Simulation summary

Crystal  Symmetry  Case  Functional  Remark  Result
Nb3Ir2Pd  No. 123  -  DFT (r2SCAN)  metallic, and in good metals electrons carry most of the heat  ratio of bulk modulus to shear modulus 2.46; longitudinal speed of sound 5.31 km s⁻¹; transverse sound velocity 2.72 km s⁻¹; average speed of sound 3.05 km s⁻¹; T_Debye 361 K; lower limit of lattice thermal conductivity 0.94 W/m·K
rutile zinc(II) fluoride  No. 136  -  DFT (r2SCAN)  -  in-plane (ab) electron effective mass 0.47 m_0; electron effective mass along c 0.43 m_0
Pd5Sn7  No. 5  -  DFT (r2SCAN)  -  volume per atom 21.4 Å³/atom
LuHf2B6  No. 166  -  DFT (r2SCAN)  -  net spin moment 0.00 μB/atom
cubic ScSe(100)/cubic Rb2O(100) interface  -  -  r²SCAN+rVV10 with HSE06 band edges  this method failed a lab check: a barrier's change between two metals on one substrate  Schottky barrier height for electrons 2.10 eV; Schottky barrier height for holes 0.649 eV
CoNi2Pd2  I4/mmm  -  DFT (r2SCAN)  -  ρ_calc 10.38 g/cm^3; mean nearest-neighbour (NN) spacing 2.510 Å; a 2.643 Å; lattice parameter c 17.82 Å; ⟨d⟩ from the Ni site to its 12 NNs 2.567 Å
CaLa2IrO6  No. 14  -  DFT (r2SCAN)  -  average Bader volume per Ca atom 10.6 Å^3; average Bader volume per La atom 18.3 Å^3; average Bader volume per Ir atom 12.1 Å^3; average Bader volume per O atom 13.0 Å^3
TiNbC2  No. 123  neutral Ti on the Nb site, periodic cell with 32 atoms  DFT (PBEsol)  -  DOS within ~0.4 eV of EF 0.297 states/eV per atom
SrYF5  C2/c  -  DFT (r2SCAN)  -  low-frequency dielectric constant 16.1
Pb3In2O6  No. 139  -  hybrid DFT (HSE06)  -  ΔEf -1.10 eV atom⁻¹
CoAl2Ge  C2/m  no spin  DFT (r2SCAN)  -  ρ_calc 5.29 g/cm^3; cohesive energy 4.12 eV atom⁻¹; DOS at EF 0.28 per eV per atom
SrCr2F6  P-31m  -  PBEsol+SOC  -  maximum local spin moment 3.674 μ_B; maximum absolute site-resolved orbital moment m_orb 0.038 μ_B